Simulation summary

TiZnSn in Amm2, No. 38
functional: r2SCAN meta-GGA
400–700 nm absorption cross section per volume of a sphere in water in the small-particle limit: 13 μm²/μm³
700–1350 nm absorption cross section per volume of a sphere in water in the small-particle limit: 4.7 μm²/μm³

Ta4NiGa in I422, No. 97
functional: r2SCAN meta-GGA
400–700 nm absorption cross section per volume of a sphere in water in the small-particle limit: 13 μm²/μm³
700–1350 nm absorption cross section per volume of a sphere in water in the small-particle limit: 4.9 μm²/μm³

MgVIr2 in P4/mmm, No. 123
functional: r2SCAN meta-GGA
400–700 nm absorption cross section per volume of a sphere in water in the small-particle limit: 11 μm²/μm³
700–1350 nm absorption cross section per volume of a sphere in water in the small-particle limit: 4.3 μm²/μm³

Ti5In in P-62m, No. 189
functional: r2SCAN meta-GGA
400–700 nm absorption cross section per volume of a sphere in water in the small-particle limit: 14 μm²/μm³
700–1350 nm absorption cross section per volume of a sphere in water in the small-particle limit: 3.8 μm²/μm³

NpMn2 in Fd-3m
functional: r2SCAN meta-GGA
400–700 nm absorption cross section per volume of a sphere in water in the small-particle limit: 13 μm²/μm³
700–1350 nm absorption cross section per volume of a sphere in water in the small-particle limit: 2.6 μm²/μm³

YAu2InGa in P4/nmm, No. 129
functional: r2SCAN meta-GGA
400–700 nm absorption cross section per volume of a sphere in water in the small-particle limit: 19 μm²/μm³
700–1350 nm absorption cross section per volume of a sphere in water in the small-particle limit: 6.5 μm²/μm³

Ni5InTe in P4/mmm, No. 123
functional: r2SCAN meta-GGA
400–700 nm absorption cross section per volume of a sphere in water in the small-particle limit: 24 μm²/μm³
700–1350 nm absorption cross section per volume of a sphere in water in the small-particle limit: 3.8 μm²/μm³

RhIr2Zn3Ga3 in P-62m, No. 189
functional: r2SCAN meta-GGA
400–700 nm absorption cross section per volume of a sphere in water in the small-particle limit: 18 μm²/μm³
700–1350 nm absorption cross section per volume of a sphere in water in the small-particle limit: 4.5 μm²/μm³

Cu2GeSeS2 in Imm2, No. 44
functional: r2SCAN meta-GGA
400–700 nm absorption cross section per volume of a sphere in water in the small-particle limit: 8.5 μm²/μm³
700–1350 nm absorption cross section per volume of a sphere in water in the small-particle limit: 3.3 μm²/μm³

MgCu2Al in Fm-3m, No. 225
functional: r2SCAN meta-GGA
400–700 nm absorption cross section per volume of a sphere in water in the small-particle limit: 8.1 μm²/μm³
700–1350 nm absorption cross section per volume of a sphere in water in the small-particle limit: 6.9 μm²/μm³

Pd4BiAs3 in Imm2
functional: r2SCAN meta-GGA
400–700 nm absorption cross section per volume of a sphere in water in the small-particle limit: 15 μm²/μm³
700–1350 nm absorption cross section per volume of a sphere in water in the small-particle limit: 3.6 μm²/μm³

CrMnRhGa in F-43m, No. 216
functional: r2SCAN meta-GGA
400–700 nm absorption cross section per volume of a sphere in water in the small-particle limit: 12 μm²/μm³
700–1350 nm absorption cross section per volume of a sphere in water in the small-particle limit: 5.8 μm²/μm³

Ni2NbSn in P63/mmc
functional: r2SCAN meta-GGA
400–700 nm absorption cross section per volume of a sphere in water in the small-particle limit: 8.8 μm²/μm³
700–1350 nm absorption cross section per volume of a sphere in water in the small-particle limit: 3.3 μm²/μm³

CoCrN2 in R3m, No. 160
functional: r2SCAN meta-GGA
400–700 nm absorption cross section per volume of a sphere in water in the small-particle limit: 17 μm²/μm³
700–1350 nm absorption cross section per volume of a sphere in water in the small-particle limit: 4.8 μm²/μm³

Ca3Pd7Ag2 in R-3m
functional: r2SCAN meta-GGA
400–700 nm absorption cross section per volume of a sphere in water in the small-particle limit: 21 μm²/μm³
700–1350 nm absorption cross section per volume of a sphere in water in the small-particle limit: 4.4 μm²/μm³

BaPt2Sn2 in P21/m
functional: r2SCAN meta-GGA
400–700 nm absorption cross section per volume of a sphere in water in the small-particle limit: 28 μm²/μm³
700–1350 nm absorption cross section per volume of a sphere in water in the small-particle limit: 4.8 μm²/μm³

La2Ag3Zn4Al in P-4m2, No. 115
functional: r2SCAN meta-GGA
400–700 nm absorption cross section per volume of a sphere in water in the small-particle limit: 26 μm²/μm³
700–1350 nm absorption cross section per volume of a sphere in water in the small-particle limit: 4.9 μm²/μm³

ordered BaAu2Sn0.5Ge1.5 in P-4m2, No. 115
functional: r2SCAN meta-GGA
400–700 nm absorption cross section per volume of a sphere in water in the small-particle limit: 21 μm²/μm³
700–1350 nm absorption cross section per volume of a sphere in water in the small-particle limit: 6.9 μm²/μm³

Ti6Ir7Al16 in Fm-3m, No. 225
functional: r2SCAN meta-GGA
400–700 nm absorption cross section per volume of a sphere in water in the small-particle limit: 17 μm²/μm³
700–1350 nm absorption cross section per volume of a sphere in water in the small-particle limit: 5.0 μm²/μm³

HfTaFe2 in Fm-3m, No. 225
functional: r2SCAN meta-GGA
400–700 nm absorption cross section per volume of a sphere in water in the small-particle limit: 10 μm²/μm³
700–1350 nm absorption cross section per volume of a sphere in water in the small-particle limit: 4.9 μm²/μm³

Ta4Cr3 in P6/mmm
functional: r2SCAN meta-GGA
400–700 nm absorption cross section per volume of a sphere in water in the small-particle limit: 9.2 μm²/μm³
700–1350 nm absorption cross section per volume of a sphere in water in the small-particle limit: 3.1 μm²/μm³

Hf2ZrIrAg2Al3 in Amm2
functional: r2SCAN meta-GGA
400–700 nm absorption cross section per volume of a sphere in water in the small-particle limit: 16 μm²/μm³
700–1350 nm absorption cross section per volume of a sphere in water in the small-particle limit: 5.6 μm²/μm³

LaYZnIn in F-43m, No. 216
functional: r2SCAN meta-GGA
400–700 nm absorption cross section per volume of a sphere in water in the small-particle limit: 15 μm²/μm³
700–1350 nm absorption cross section per volume of a sphere in water in the small-particle limit: 4.4 μm²/μm³

yttrium monoselenide in P63/mmc, No. 194
functional: r2SCAN meta-GGA
400–700 nm absorption cross section per volume of a sphere in water in the small-particle limit: 46 μm²/μm³
700–1350 nm absorption cross section per volume of a sphere in water in the small-particle limit: 6.9 μm²/μm³